| formula | symmetry | functional | remark | formation enthalpy [eV per atom] |
|---|---|---|---|---|
| Co3 Ni2 Pd1 Pt6 | P-1 | vdW-DF-cx | doubtful: it includes the strain energy of another functional's geometry | -0.02 |